DFT results

At the r2SCAN+rVV10 level, MoFeBi2O7 in P41 (remark: the magnetic order is undecided) shows a net magnetic moment of 0.36 μB/atom.